Simulation summary

compound, symmetry, functional, remark, result
Co3TeO6, R3, LDA+U, not the ground state, total spin moment 8.97 μB/formula unit
InPt6Fe, P4/mmm, DFT-r2SCAN, -, magnetic moment per formula unit 0.00 μB
GdCu2I5, C2/c, DFT-r2SCAN, -, net moment per formula unit 7.00 μB
Sn2Be2AsP3, C2, DFT-HSE06, -, magnetic moment 0.00 μB per formula unit
LiScTe2, P-3m1, r2SCAN+rVV10, -, magnetic moment per formula unit 0.00 μB
NiSnPF, P4/mmm, DFT-HSE06, another spin order may be lower, net moment 1.20 μB/formula unit
KMgPO4, P21, DFT-r2SCAN, -, magnetic moment per formula unit 0.00 μB
CuY2O4, Cmce, r2SCAN+U, -, magnetic moment per formula unit 0.00 μB
Co4YSi, P-6m2, DFT-r2SCAN, -, net magnetic moment 5.59 μB/formula unit
PtGd2BaO5, P4/mbm, DFT-r2SCAN, -, total magnetic moment 0.00 μB per formula unit
V2TeSe3, Pm, r2SCAN+rVV10, the magnetic order is undecided, total magnetic moment 2.49 μB per formula unit
Rh53Gd25, P-6m2, DFT-r2SCAN, the magnetic order is undecided, net moment 175.28 μB/formula unit
TiMnFeGa, P-43m, DFT-PBEsol, another spin order may be lower, total magnetic moment 1.93 μB/formula unit
BiSb2Te4, R-3m, vdW-DF-cx, -, magnetic moment per formula unit 0.00 μB
KLi2NbO4, P63cm, r2SCANh, -, total magnetic moment per formula unit 0.00 μB
PtIr2Mg5, P4/nmm, DFT-r2SCAN, -, total magnetic moment 0.00 μB/formula unit